K1 La1 O6 Ti2 in Fm-3m was studied in rSCAN (remark: doubtful: it includes the strain energy of another functional's geometry), where its structural energy difference relative to the Amm2 form equals 49.46 meV/atom.